Calculated properties

According to r2SCAN meta-GGA, La$_6$Co$_2$Au [Immm] has an E_above_hull of 49 meV per atom, a cohesive energy of the solid of 4.25 eV per atom, a DOS at E$_F$ of 0.83 per eV per atom, a Sommerfeld constant without mass enhancement of 17.64 mJ/(mol K²), a mass density of 7.57 g/cm³ and a formation energy E$_f$ calculated with spin–orbit coupling (SOC) of -0.206 eV per atom.
According to r2SCAN meta-GGA, ZrFe$_5$B$_2$ [Immm] has an E_above_hull of 108 meV per atom, a cohesive energy of the solid of 5.46 eV per atom, a DOS at E$_F$ of 0.31 per eV per atom, a Sommerfeld constant without mass enhancement of 5.84 mJ/(mol K²) and a mass density of 7.28 g/cm³.
According to r²SCAN+rVV10, YGeTe$_4$ [Cmc2$_1$] has an E_above_hull of 79 meV per atom, a cohesive energy of the solid of 3.73 eV per atom, a DOS at E$_F$ of 0.32 per eV per atom, a Sommerfeld constant without mass enhancement of 4.50 mJ/(mol K²), a mass density of 5.86 g/cm³ and a formation energy E$_f$ calculated with spin–orbit coupling (SOC) of -0.666 eV per atom.
According to r2SCAN meta-GGA, CaSc$_4$Pd$_5$ [P4/mmm] has an E_above_hull of 0.0 meV per atom, a cohesive energy of the solid of 4.74 eV per atom, a DOS at E$_F$ of 0.53 per eV per atom, a Sommerfeld constant without mass enhancement of 12.4 mJ/(mol K²) and a mass density of 6.70 g/cm³.